Calculated properties

Calculations on Cs2SnCl6 (space group P-3m1) with r2SCAN+SOC yield a volume of the unit cell (Z = 1) of 283.3 Å³ and a volume per atom of 31.47 Å³.
Calculations on TiCdSeO6 (space group No. 149) with LDA+U yield a cell volume V (9 atoms) of 100.1 Å³.
With PBEsol, we obtain for SnHgNa2Se4 (space group No. 121) a cell volume of 396.6 Å³ and a number of atoms in the cell of 16.
With PBE, we obtain for DyNi4Sn (space group P6/mmm) a volume of the conventional unit cell of 277.6 Å³ and a number of atoms in the cell of 18.
With PBEsol, we obtain for Ag3RbBr6 (space group No. 65) a unit-cell volume of 591.0 Å³ and a number of formula units Z of 2.
Calculations on Ni4SiGe3 (space group Pm) with PET-OMat-S (machine-learned potential) yield a cell volume V (8 atoms) of 106.1 Å³.
With r2SCAN, we obtain for SrRbCl3 (space group No. 148) a unit cell volume (hexagonal axes) of 1089 Å³ and a number of formula units Z of 6.
Calculations on CoCs2Br4 (space group No. 11) with r2SCAN+U+rVV10 yield a unit cell volume of 517.9 Å³ and a number of formula units Z of 2.
With PET-OMAD-S (machine-learned potential), we obtain for VTlBa2O6 (space group No. 148) a unit cell volume (hexagonal axes) of 414.3 Å³ and a number of atoms in the cell of 30.
Calculations on GaMgCuO4 (space group No. 74) with r2SCAN yield a unit-cell volume (28 atoms) of 281.1 Å³.
With PBEsol, we obtain for Mg6SiCTe2 (space group Fm-3m) a volume of the unit cell (Z = 4) of 839.2 Å³ and a volume per atom of 20.98 Å³.
With PBEsol+D3, we obtain for Ga3AsP2 (space group No. 9) a conventional cell volume of 503.3 Å³ and a number of formula units Z of 4.
With r2SCAN+rVV10, we obtain for TiZrHf2S4Se4 (space group No. 1) a conventional cell volume of 277.8 Å³ and a number of formula units Z of 1.
With r2SCAN+rVV10, we obtain for SnMgLi2Se4 (space group No. 19) a volume of the conventional unit cell (Z = 4) of 835.5 Å³.
Calculations on Pt2Ge3Se5 (space group No. 166) with HSE06 yield a unit cell volume (hexagonal axes) of 591.1 Å³ and a number of atoms in the cell of 30.
With r2SCAN+rVV10, we obtain for NaK3S3Cl2 (space group No. 31) a cell volume V of 492.3 Å³ and a number of formula units Z of 2.
Calculations on K2SeBr3Cl3 (space group No. 166) with PBE+D3(BJ) yield a cell volume V (hexagonal axes, 54 atoms) of 1572 Å³.
With HSE06, we obtain for CaGe2O5 (space group Pbam) a conventional cell volume of 347.5 Å³, a number of formula units Z of 4 and a volume per atom of 10.86 Å³.
Calculations on SrBaHf2O6 (space group P4/mmm) with r2SCAN yield a cell volume V (10 atoms) of 141.3 Å³.
With SevenNet-0 (machine-learned potential), we obtain for ZnMgO2 (space group No. 156) a conventional cell volume of 49.24 Å³ and a number of atoms in the cell of 4.
With r2SCAN, we obtain for Ti4GeSi3 (space group No. 11) a unit cell volume of 240.5 Å³ and a number of atoms in the cell of 16.
Calculations on Ti2CN4 (space group No. 62) with r2SCAN+rVV10 yield a unit cell volume of 264.6 Å³, a number of formula units Z of 4 and a volume per atom of 9.450 Å³.
With MACE-MPA-0 (a learned potential that was trained on PBE), at its own relaxed structure and not DFT's, we obtain for tetragonal thallium monoselenide (space group No. 140) a conventional cell volume (Z = 8) of 497.4 Å³ and a volume per atom of 31.09 Å³.
Calculations on HfGeW2O10 (space group Pmm2) with PBE yield a unit cell volume (14 atoms) of 178.8 Å³ and a volume per atom of 12.77 Å³.
Calculations on RhBa2 (space group No. 186) with r2SCAN+rVV10 yield a unit cell volume (Z = 2) of 246.1 Å³.
Calculations on LiRh2Ge (space group Immm) with PET-MAD-S 1.6 (machine-learned potential) yield a volume of the unit cell (8 atoms) of 100.8 Å³.
Calculations on vanadium diphosphide (space group No. 191) with PBE yield a conventional cell volume (3 atoms) of 39.48 Å³.
With r2SCAN, we obtain for Sc2Zn3N4 (space group No. 194) a volume of the conventional unit cell (Z = 2) of 204.8 Å³.
With MACE-MPA-0 (machine-learned potential), we obtain for CrRu3 (space group P63/mmc) a unit cell volume of 216.5 Å³ and a number of atoms in the cell of 16.
Calculations on GaSc3O6 (space group No. 164) with SevenNet-l3i5 (machine-learned potential) yield a unit cell volume of 122.9 Å³ and a number of atoms in the cell of 10.
Calculations on Li9Ag3As4 (space group I-42m) with r2SCAN+rVV10 yield a unit cell volume (32 atoms) of 479.0 Å³.
With LDA, we obtain for Ag2Au (space group I4/mmm) a conventional cell volume (Z = 2) of 98.23 Å³.